DFT results

r2SCAN+rVV10 predicts that Cs2SrCl4 [Pbam, #55] has a formation energy from the elements of -2.6 eV atom⁻¹. r2SCAN+rVV10 gives UMoO4F4 [P321, #150] a formation energy from the elements of -2.9 eV atom⁻¹. DFT (r2SCAN) gives LaRuSi2 [P2_1/m, #11] a formation energy from the elements of -0.9 eV atom⁻¹. DFT (r2SCAN) gives BaMn2BiSb [Cmcm, #63] a formation energy from the elements of -0.6 eV atom⁻¹. PET-OMAD-S (machine-learned potential) gives TaNbN [P4/nmm] a formation energy from the elements of -0.9 eV atom⁻¹. r2SCAN+rVV10 gives ReAg2Cl6 [R-3, #148] (remark: not the ground state) a formation energy from the elements of -0.8 eV atom⁻¹. DFT-PBE predicts that Pb3CdS4 [R-3m, #166] (remark: doubtful: it includes the strain energy of another functional's geometry) has a formation energy from the elements of -0.5 eV atom⁻¹. DFT (r2SCAN) predicts that Nb3Re3Si2C [P-62m] has a formation energy from the elements of -0.4 eV atom⁻¹.